{"formula": "itsiite (Ba2CaSi4B2O14)", "case": "n-type carriers", "xc": "r²SCAN + SOC", "absolute Seebeck coefficient S(T = 600 K) at doping level N = 1e+18 cm⁻³ [uV/K]": -507, "absolute Seebeck coefficient S(T = 600 K) at doping level N = 1e+19 cm⁻³ [uV/K]": -311, "absolute Seebeck coefficient S(T = 600 K) at doping level N = 1e+20 cm⁻³ [uV/K]": -134}
{"formula": "Sr3GeBr2", "sg": "Immm, #71", "xc": "DFT-HSE06", "formation enthalpy [eV/atom]": -1.5}
{"formula": "CoS2(100) [Pa-3] grown on Na3AgO2(001) [Ibam]", "xc": "r²SCAN+rVV10", "minimum interfacial distance [Å]": 2.73, "dipole-induced potential shift at the interface [eV]": 2.29}
{"formula": "RhSn4", "sg": "P3121, #152", "case": "1.5 GPa", "xc": "DFT-r2SCAN", "calculated Eg [eV]": 0.0}
{"formula": "YNiF6", "sg": "P-1, #2", "xc": "r²SCAN+U", "calculated Eg [eV]": 1.1}
{"formula": "NaScHfO4", "sg": "Pmc21", "xc": "DFT-r2SCAN", "magnetic moment per atom [μB/atom]": 0.0}
{"formula": "Pd2B–ZnO(000-1) interface", "xc": "r²SCAN with HSE06 band edges", "remark": "this method failed its lab check", "Schottky barrier to the conduction band [eV]": -0.15, "Schottky barrier to the valence band [eV]": 2.65}
{"formula": "CaCu2Si", "sg": "R3m, #160", "xc": "DFT-r2SCAN", "ε2^inter(0.5 eV)": 15, "ε2^inter(0.75 eV)": 4.4, "ε2^inter(1 eV)": 28, "ε2^inter(1.25 eV)": 21, "ε2^inter(1.5 eV)": 14, "ε2^inter(2 eV)": 9.4}